Computed values

| Formula | Symmetry | Case | experiment | Theory | Remark | Result |
|---|---|---|---|---|---|---|
| CoSbS3 | Pnma | hydrogen interstitial defect (H_i) | - | r²SCAN with HSE06 band edges | - | transition level ε(+/0) measured from the VBM 0.93 eV; donor ionization energy (+/0) 0.13 eV |
| orthorhombic SiP | Cmc2_1 | oxygen atom occupying a phosphorus lattice site (O_P), crystallographic site 4a located at 0, 0.11, 0.35 | - | DD-RSH-CAM | - | transition level ε(+/0) measured from the VBM 0.80 eV; donor ionization energy (+/0) 1.17 eV; acceptor ionization energy (0/-) 0.89 eV; transition level ε(0/-) measured down from the CBM 1.08 eV |
| GeSi2O6 | C2/c | chlorine atom occupying an oxygen lattice site (Cl_O), crystallographic site 8f, atomic coordinates (0.11, 0.12, 0.55) | - | r²SCAN with HSE06 band edges | - | transition level ε(+/0) measured from the VBM 4.00 eV; donor ionization energy (+/0) 2.63 eV; acceptor ionization energy (0/-) 4.50 eV; transition level ε(0/-) measured down from the CBM 2.13 eV |
| Sr2YAg5S6 | C2/m | missing silver atom (v_Ag), on the 4i (0.35, 0, 0.04) site | - | r²SCAN with HSE06 band edges | - | acceptor ionization energy (0/-) 0.06 eV; transition level ε(0/-) measured down from the CBM 2.23 eV |
| V2O5 | Cc | silicon atom occupying a vanadium lattice site (Si_V), crystallographic site 4a located at 0, 0.13, 0 | - | DD-RSH-CAM | further charges may be stable | acceptor ionization energy (0/-) 1.64 eV; transition level ε(0/-) measured down from the CBM 2.58 eV |
| SrYF5 | C2/c | hydrogen interstitial defect (H_i) | - | HSE06 | - | transition level ε(+/-) measured from the VBM 6.34 eV; transition level ε(+/-) measured down from the CBM 3.14 eV |
| chalcopyrite ZnSiAs2 | I-42d | Al on Zn's site | - | r²SCAN with HSE06 band edges | further charges may be stable | transition level ε(+/0) measured from the VBM 1.74 eV; donor ionization energy (+/0) 0.03 eV |
| A-type La2O3 | - | fluorine-oxygen pair (F_O–O_i) | - | PBE0 | the host may rearrange around F_O–O_i(+1); F_O–O_i(-1) has rearranged away from the named sites | transition level ε(+/-) measured from the VBM 2.04 eV |
| CdAl4As4Se | R3m | cobalt atom occupying an aluminum lattice site (Co_Al), crystallographic site 3a located at 0, 0, 0.4 | - | HSE06 | - | transition level ε(+/0) measured from the VBM 0.03 eV; donor ionization energy (+/0) 2.21 eV; acceptor ionization energy (0/-) 0.56 eV; transition level ε(0/-) measured down from the CBM 1.68 eV |
| Ge(SeO3)2 | P2_1/c | fluorine atom occupying an oxygen lattice site (F_O), Wyck. 4e, frac. coords [0.29, 0.71, 0.59] | - | HSE06 | - | transition level ε(+/0) measured from the VBM 2.75 eV; donor ionization energy (+/0) 3.08 eV; acceptor ionization energy (0/-) 4.21 eV; transition level ε(0/-) measured down from the CBM 1.62 eV |
| Ti2Ni2GaSb | I-42d | missing gallium atom (v_Ga) | - | r²SCAN with HSE06 band edges | further charges may be stable | transition level ε(3+/2+) measured from the VBM 0.20 eV; transition level ε(3+/2+) measured down from the CBM 0.51 eV; transition level ε(2+/+) measured from the VBM 0.30 eV; transition level ε(2+/+) measured down from the CBM 0.41 eV; transition level ε(+/0) measured from the VBM 0.41 eV; donor ionization energy (+/0) 0.30 eV |
| Tl2GeSe3 | P-1 | antisite selenium on the thallium sublattice (Se_Tl), on the 2i (0.11, 0.44, 0.33) site | - | HSE06 | - | transition level ε(+/-) measured from the VBM 0.81 eV; transition level ε(+/-) measured down from the CBM 0.78 eV |
| o-Zr3N4 | - | hydrogen interstitial defect (H_i) | - | r²SCAN with HSE06 band edges | - | transition level ε(+/-) measured from the VBM 1.78 eV; transition level ε(+/-) measured down from the CBM 0.20 eV |
| Te2SO7 | Pmn2_1 | tin atom occupying a tellurium lattice site (Sn_Te) | - | r²SCAN+rVV10 with HSE06 band edges | further charges may be stable | transition level ε(0/2-) measured from the VBM 3.06 eV; transition level ε(0/2-) measured down from the CBM 1.90 eV |
| titanite-type CaGe2O5 | C2/c | manganese atom occupying a germanium lattice site (Mn_Ge), Wyck. 4e, frac. coords [0, 0.69, 0.25] | - | HSE06 | - | transition level ε(+/0) measured from the VBM 1.75 eV; donor ionization energy (+/0) 2.88 eV; acceptor ionization energy (0/-) 2.41 eV; transition level ε(0/-) measured down from the CBM 2.22 eV; transition level ε(-/2-) measured from the VBM 3.65 eV; transition level ε(-/2-) measured down from the CBM 0.97 eV |
| Sr2MgMoO6 | I4/m | Mo vacancy | - | r²SCAN with HSE06 band edges | further charges may be stable | transition level ε(4+/3+) measured from the VBM 0.45 eV; transition level ε(4+/3+) measured down from the CBM 3.09 eV; transition level ε(3+/2+) measured from the VBM 1.35 eV; transition level ε(3+/2+) measured down from the CBM 2.19 eV; transition level ε(2+/2-) measured from the VBM 2.00 eV; transition level ε(2+/2-) measured down from the CBM 1.54 eV |
| Ca2(C2O4)Cl2·2H2O | C2/m | nitrogen atom occupying an oxygen lattice site (N_O), on the 8j site with fractional coordinates 0.11, 0.32, 0.99 | - | HSE06 | - | transition level ε(+/0) measured from the VBM 2.88 eV; donor ionization energy (+/0) 2.37 eV; acceptor ionization energy (0/-) 3.18 eV; transition level ε(0/-) measured down from the CBM 2.07 eV |
| Mg3ZnTe4 | P-43m | missing tellurium atom (v_Te) | - | r²SCAN+rVV10 with HSE06 band edges | - | transition level ε(2+/0) measured from the VBM 1.38 eV; transition level ε(2+/0) measured down from the CBM 1.44 eV; acceptor ionization energy (0/-) 2.39 eV; transition level ε(0/-) measured down from the CBM 0.43 eV; transition level ε(-/2-) measured from the VBM 2.63 eV; transition level ε(-/2-) measured down from the CBM 0.19 eV |
| tetragonal SiS2 | I-42d | Co on Si's site | - | HSE06 | - | transition level ε(+/0) measured from the VBM 0.06 eV; donor ionization energy (+/0) 4.15 eV; acceptor ionization energy (0/-) 1.03 eV; transition level ε(0/-) measured down from the CBM 3.17 eV; transition level ε(-/2-) measured from the VBM 2.17 eV; transition level ε(-/2-) measured down from the CBM 2.04 eV |
| orthorhombic BaZn2As2 | - | antisite zinc on the arsenic sublattice (Zn_As), Wyckoff site 4c, atomic coordinates 0.48, 0.25, 0.66 | - | r²SCAN with HSE06 band edges | further charges may be stable | acceptor ionization energy (0/-) 0.23 eV; transition level ε(0/-) measured down from the CBM 0.55 eV |
| AgSnO(AsO4) | C2/c | missing silver atom (v_Ag) | - | r²SCAN with HSE06 band edges | further charges may be stable | acceptor ionization energy (0/-) 1.06 eV; transition level ε(0/-) measured down from the CBM 1.23 eV |
| antifluorite Be2C | - | copper interstitial defect (Cu_i) | - | HSE06 | - | transition level ε(+/0) measured from the VBM 1.89 eV; donor ionization energy (+/0) 0.02 eV |
| MgAl2S4 | Pnma | Al vacancy, site 4a at 0 0 0 | - | r²SCAN with HSE06 band edges | - | transition level ε(2-/3-) measured from the VBM 2.26 eV; transition level ε(2-/3-) measured down from the CBM 1.80 eV |
| Mg3ZnO4 | Cm | Li on Zn's site | - | r²SCAN with HSE06 band edges | further charges may be stable | acceptor ionization energy (0/-) 1.53 eV; transition level ε(0/-) measured down from the CBM 2.79 eV |
| LiZn(CO3)(OH) | Pmn2_1 | antisite zinc on the lithium sublattice (Zn_Li) | - | HSE06 | - | transition level ε(+/-) measured from the VBM 4.89 eV; transition level ε(+/-) measured down from the CBM 1.03 eV |
| SrBe2N2 | I4/mcm | oxygen atom occupying a nitrogen lattice site (O_N) | - | HSE06 | - | transition level ε(+/0) measured from the VBM 3.02 eV; donor ionization energy (+/0) 0.04 eV |
| LaSb3Te6 | P2_1/m | missing antimony atom (v_Sb), Wyck. 2e, frac. coords [0.61, 0.25, 0.14] | - | r²SCAN+rVV10 with HSE06 band edges | further charges may be stable | transition level ε(+/-) measured from the VBM 0.04 eV; transition level ε(+/-) measured down from the CBM 0.79 eV; transition level ε(-/3-) measured from the VBM 0.29 eV; transition level ε(-/3-) measured down from the CBM 0.54 eV |
| CuPN2 | I-42d | manganese atom occupying a copper lattice site (Mn_Cu) | - | r²SCAN with HSE06 band edges | - | transition level ε(+/0) measured from the VBM 2.97 eV; donor ionization energy (+/0) 0.31 eV |
| Ti3GeO8 | C222 | titanium self-interstitial (Ti_i) | - | DD-RSH-CAM | - | transition level ε(4+/3+) measured from the VBM 3.92 eV; transition level ε(4+/3+) measured down from the CBM 1.16 eV; transition level ε(3+/2+) measured from the VBM 4.49 eV; transition level ε(3+/2+) measured down from the CBM 0.59 eV |
| h-BN | P6_3/mmc | oxygen atom occupying a nitrogen lattice site (O_N) | BN (h-BN, P63/mmc): defect level below the conduction band = 0.6 eV (for O, donor, O on N site); BN (hexagonal, P63/mmc): defect level below the conduction band = 0.56 eV (for O, donor, O on N site, temperature-dependent resistivity) | DD-RSH-CAM | further charges may be stable; The perfect crystal gains by a distortion that a defect or a carrier set off in another calculation, so it is probably unstable at 0 K, and these numbers are for the undistorted form | transition level ε(+/0) measured from the VBM 5.14 eV; donor ionization energy (+/0) 0.95 eV |
| MgBeS2 | I-42d | magnesium self-interstitial (Mg_i) | - | HSE06 | further charges may be stable | transition level ε(2+/+) measured from the VBM 3.73 eV; transition level ε(2+/+) measured down from the CBM 0.45 eV |
| 4H-SiC | - | chlorine atom occupying a carbon lattice site adjacent to a vanadium atom occupying a silicon lattice site | - | HSE06 | Cl_C–V_Si(+4) may not be converged; at or just beyond a band edge in HSE06 | transition level ε(4+/3+) measured from the VBM 0.00 eV; transition level ε(4+/3+) measured down from the CBM 3.14 eV |